Within r2SCAN meta-GGA, LaNi2Al3 (P6/mmm) is found to have a ΔE_f of -0.59 eV per atom.
ordered Mg0.5Zn0.5O (P-4m2) (biaxial ε_∥ = -0.8%, (100) plane) was studied in rigid-ion Morse (force field), where its strain energy equals 0.948 meV/atom and its ⟨σ_∥⟩ (tension positive) equals -1.583 GPa.
Within r2SCAN meta-GGA, CoAl5 (P2/m) is found to have a longitudinal sound velocity v_l (polycrystalline) of 7.532 km/s, a polycrystalline shear wave velocity of 4.336 km/s and an elastic Debye temperature θ_D of 591.2 K.
Within r2SCAN meta-GGA, TiNbN2 (P-6m2) is found to have a D(E) averaged from about 0.2 eV below to about 0.2 eV above E_F of 0.600 states/eV per atom, an avg. Fermi velocity v_F of 2.436 10⁵ m/s, a Voigt–Reuss–Hill shear modulus of 182.3 GPa, an isotropic Young's modulus in the Voigt–Reuss–Hill (VRH) scheme of 454.6 GPa, a C11 of 555.4 GPa and a C12 of 183.6 GPa.
LaC8 (P6/mmm) was studied in PBEsol, harmonic, where its lowest Γ-point optical phonon frequency (PBEsol, negative if imaginary) equals 123 cm⁻¹, its PBEsol wavenumber of the highest mode at q = 0 with no LO-TO correction equals 1518 cm⁻¹, its lowest cell-doubling zone-boundary phonon frequency from PBEsol (imaginary frequencies given as negative) equals -19 cm⁻¹, its PBEsol frequency of the most unstable phonon mode (negative, or 0 if no mode is unstable) equals -19 cm⁻¹ and its maximum lattice vibrational frequency at the PBEsol level equals 1520 cm⁻¹.
Within HSE06 with spin-orbit coupling, TlBiTe2 (R-3m) is found to have a HSE06 band gap reduction due to spin-orbit coupling of 0.67 eV.
Mo3P5 (P-6m2) was studied in r2SCAN meta-GGA, where its ΔE_f equals -0.59 eV per atom.
Li2CdI4 (I-42m) was studied in HSE06 hybrid DFT, where its theoretical band gap equals 3.95 eV.
A nanosheet of HfSSe (P3m1) (1-layer) was studied in PBE+D3(BJ), where its cleavage energy equals 0.41 J m-2.
ScMnSb (P-62m) was studied in r2SCAN meta-GGA, where its cell volume per atom equals 20.1 Å^3/atom.
LiTi3In2 (P4/mmm) was studied in r2SCAN meta-GGA, where its calculated density equals 5.63 g cm⁻³, its cohesion energy equals 3.58 eV per atom and its total DOS at the Fermi energy equals 0.586 per eV per atom.
Within r2SCAN+rVV10, AuBr2Cl (I4/mcm) is found to have a cell volume per atom of 29.6 Å^3/atom.
Within PBEsol, of the electrons alone, at long wavelengths, RbBi2F7 (Pmmn) is found to have a refractive index of 1.690 and a birefringence of 0.064.
10^17.5 cm⁻³ Zn-doped GaSb from growth at 425 °C and anion share 0.7 was studied in VASP (PBEsol), where its log10 of the hole concentration in cm⁻³ equals 18.63, its log₁₀ of the solubility C_sol in cm⁻³ equals 20.56 and its dopant supersaturation equals -0.874 eV.
Within r2SCAN+rVV10, KCu3Te3 (Pm-3n) is found to have a cell volume per atom of 26.7 Å^3/atom.
HeLiBr (P63mc) was studied in r2SCAN+D4, where its calculated density equals 2.71 g cm⁻³ and its E_hull (compound itself excluded from the hull) equals 78 meV/atom.